Within PET-OMat-S (machine-learned potential), ordered ZrS1.5Te0.5 in Pm (remark: doubtful: it includes the strain energy of another functional's geometry) is found to have an energy of formation of -1.38 eV per atom. TiIr2 in C2/m was studied in r2SCAN, where its energy of formation equals -0.81 eV per atom. The (010) surface of Cs2TiF4Cl2 in C2/m (6.9 Å film) was studied in r2SCAN (remark: doubtful: it includes the strain energy of another functional's geometry), where its surface energy equals 0.13 J/m². Within r²SCAN+rVV10, TlAlSe2 in C2/c is found to have a calculated least direct gap of 1.92 eV and a calculated band gap with spin-orbit coupling of 1.60 eV. Within HSE06, the Pd3Ag2Sn(001) surface in P2/m (13.9 Å film) is found to have a density of states within about 0.2 eV of the Fermi level of 0.292 states/eV per atom. Within r2SCAN, Ti6IrGa in Pm-3 is found to have an interband ε2 (3 eV) of 13 and an interband ε2 (5 eV) of 11. Sc4Ru2CuGa in R-3m was studied in r2SCAN, where its electrons per atom (filled shells, Ga 4s) equals 1.2, its band centre from the Fermi level (filled shells, Ga 4s) equals -6.90 eV, its electrons per atom (filled shells, Ga 4p) equals 2.6 and its band centre from the Fermi level (filled shells, Ga 4p) equals -2.47 eV. Experimentally, MnB (Pnma) has a formation enthalpy of -75.3 kJ/mol (orthorhombic, 298.15 K). FeB-type MnB in Pnma was studied in r²SCAN+D4, where its energy of formation equals -0.51 eV per atom. HfCoSi in Pnma was studied in r²SCAN+SOC, where its spin magnetisation equals 0.22 T. Within r²SCAN+D3(BJ), thortveitite-type In2Ge2O7 (remark: without LO-TO splitting) is found to have a top optical phonon of 1026 cm⁻¹. Holes in BaMg4Si3 in P4/mmm was studied in r²SCAN+SOC (remark: The undoped crystal's own electrons and holes change the coefficient by 10 μV/K or more up to 10²¹ per cm³ at 300 K, up to 10²¹ at 600 K and up to 10²¹ at 900 K, and the second set's often at heavier doping and lower temperature too. Those values hang on the overlap, and on giving electrons and holes the same relaxation time. r2SCAN can close a real gap. HSE06 gives these bands no gap), where its highest power factor over relaxation time (300 K) equals 20 ×10¹⁰ W/(m K² s), its highest power factor over relaxation time (600 K) equals 45 ×10¹⁰ W/(m K² s) and its highest power factor over relaxation time (900 K) equals 57 ×10¹⁰ W/(m K² s). Within r²SCAN+rVV10, Na2PaNp2Se6 in C2/m is found to have a nearest neighbours (Pa–Se) of 2.86 Å, a nearest neighbours (Np–Se) of 2.93 Å and a nearest neighbours (Na–Se) of 3.02 Å. Within vdW-DF3-opt2, Eu in Im-3m is found to have a lattice constant a of 4.260 Å. Within r2SCAN, ZrIr in P2_1/m is found to have a colour CIELAB (L*) of 77, a colour CIELAB (a*) of 3, a colour CIELAB (b*) of 1 and a colour CIELAB (C*) of 3. Au4Cu3 in I4/mmm was studied in EAM (force field) (remark: doubtful: it relaxed to a cell whose proportions differ from the given one's by over 8%; without LO-TO splitting), where its top optical phonon equals 239 cm⁻¹. Within PET-OMat-S (machine-learned potential), MoRuIrO6 in P3m1 (+0.5% biaxial strain in the (0001) plane) is found to have a lowest optical phonon at the zone centre (negative if imaginary) of 144.5 cm⁻¹. Within r2SCAN, Sc2CuAl in P4/mmm is found to have a states at the Fermi level of 0.63 per eV per atom. Within r2SCAN, Al/Sn site exchange in Ba5Al5Sn in P-6m2 (charge: 0) is found to have an energy to exchange two nearby atoms of 1.10 eV. Within LDA, S_Se in CrSeI in P2_1/m (1 in 8) is found to have a calculated widest gap near the Fermi level of 0.433 eV and a calculated gap between filled and empty levels of 0.433 eV. Within r²SCAN+rVV10, Sr2Ca3As4 in P21/c is found to have an electrons per atom (filled shells, As 4s) of 1.8, a band centre from the valence band top (filled shells, As 4s) of -9.79 eV, an electrons per atom (filled shells, As 4p) of 4.7 and a band centre from the valence band top (filled shells, As 4p) of -1.75 eV. Within r²SCAN+U, double perovskite Ca2MnWO6 is found to have a sizes of spin moments (with spin-orbit coupling, Mn) of 4.19 μB. C13H11NS2 in P-1 was studied in r²SCAN+rVV10, where its hole mass (at 8° from c) equals 1.2 m_e, its hole mass (at 3° from a) equals 5.7 m_e and its hole mass (at 3° from the normal to the ac plane) equals 22 m_e. Mn(OH)Cl in Pnma was studied in r²SCAN+U+rVV10, where its mean Bader basin volume (Mn) equals 10.8 Å³, its mean Bader basin volume (O) equals 15.2 Å³, its mean Bader basin volume (H) equals 2.5 Å³ and its mean Bader basin volume (Cl) equals 27.7 Å³. K2MoO3S in C2/m was studied in r2SCAN, where its nearest neighbours (Mo–O) equals 1.75 Å, its nearest neighbours (Mo–S) equals 2.24 Å and its nearest neighbours (K–O) equals 2.73 Å. Within r2SCAN, La6PdAg in I4/mmm is found to have an interband ε2 (3 eV) of 8.9 and an interband ε2 (5 eV) of 4.9. Fe12As5 in R32 was studied in r2SCAN, where its density equals 7.84 g/cm³, its energy above competing phases equals 72 meV/atom, its cohesive energy equals 4.13 eV/atom and its states at Fermi level equals 0.45 per eV per atom. LaRh2Ga2 in I4/mmm was studied in r2SCAN, where its mean Bader basin volume (La) equals 21.6 Å³, its mean Bader basin volume (Rh) equals 20.3 Å³ and its mean Bader basin volume (Ga) equals 16.0 Å³. Ba2RhZn4 in I4/mmm was studied in r2SCAN, where its absorption of a small sphere in water (400 to 700 nm) equals 22 μm²/μm³ and its absorption of a small sphere in water (700 to 1350 nm) equals 9.1 μm²/μm³. Within r²SCAN+U, TiNbO4 in P2_1/c is found to have a mean electron mass of 0.90 electron masses. Within r2SCAN, NdSbO4 in P2_1/c is found to have a hole mass (at 17° from the normal to the ab plane) of 4.8 m_e, a hole mass (along b) of 4.9 m_e and a hole mass (at 17° from a) of 10 m_e. Mo_V in scheelite-type ScVO4 was studied in HSE06 (remark: further charges may be stable), where its transition level above valence band (+1/0) equals 3.22 eV and its transition level below conduction band (+1/0) equals 0.76 eV. Within r²SCAN shifted to the HSE06 gap, CaCuO(AsO4) in P212121 is found to have a refractive index at 589 nm (along a) of 2.60, a refractive index at 589 nm (along b) of 2.17 and a refractive index at 589 nm (along c) of 2.30.